Computed values

Within r²SCAN, tetragonal AgGaS2 is found to have a lowest optical phonon at the zone centre (negative if imaginary) of 34.43 cm⁻¹.